According to DFT-LDA, a 2D sheet of 2H-S2Ta (1 layer) has a cleavage energy Ecl of 0.32 J m-2. At the PBE+D3(BJ) level, a 2D sheet of ordered In0.5Ga0.5Se (R3m) (4 layers) shows a cleavage energy Ecl of 0.32 J m-2. At the PET-OMat-S+D3(BJ) (machine-learned potential) level, a sheet of Bi4AsTe4Cl (C2/m) (1 layer) shows a cleavage energy Ecl of 0.41 J m-2. At the MACE-MPA-0+D3(BJ) (machine-learned potential) level, a sheet of WMoSe4 (Pmmn) (3 layers) shows a cleavage energy Ecl of 0.51 J m-2. According to PBE+D3(BJ), a 2D sheet of Se4SnTi (P2/m) (1 layer) has a cleavage energy Ecl of 0.42 J m-2. According to PET-OMat-S+D3(BJ) (machine-learned potential), a 2D sheet of Hf2Se6Zr (C2/m) (1 layer) has a cleavage energy Ecl of 0.43 J m-2. According to LDA (VWN), a 2D sheet of Bi2Te3 (R-3m) (3 layers) (remark: doubtful: it includes the strain energy of another functional's geometry) has a cleavage energy Ecl of 0.32 J m-2. According to rev-vdW-DF2, a 2D sheet of ClOV (Pmmn) (2 layers) has a cleavage energy Ecl of 0.22 J m-2. According to PBE+D3(BJ), a 2D sheet of α-OSn (P4/nmm) (1 layer) has a cleavage energy Ecl of 0.55 J m-2. According to PBE+D3(BJ), a 2D sheet of AsFMo (R3m) (1 layer) has a cleavage energy Ecl of 0.44 J m-2. According to DFT-LDA, a 2D sheet of 2H-S2V (4 layers) (remark: doubtful) has a cleavage energy Ecl of 0.44 J m-2. At the PBE+D3(BJ) level, a 2D sheet of SSeW (R3m) (5 layers) shows a cleavage energy Ecl of 0.70 J m-2. At the r2SCAN+D3(BJ) level, a 2D sheet of MoReS3Se (Pm) (2 layers) shows a cleavage energy Ecl of 0.49 J m-2. According to PBE+D3(BJ), a 2D sheet of HfO2 (P-3m1) (2 layers) has a cleavage energy Ecl of 0.35 J m-2. At the PBE+D3(BJ) level, a 2D sheet of ReS2Te2W (Pm) (1 layer) shows a cleavage energy Ecl of 0.54 J m-2. At the r2SCAN+D3(BJ) level, a 2D sheet of SeSiZn3 (P3m1) (3 layers) shows a cleavage energy Ecl of 0.42 J m-2.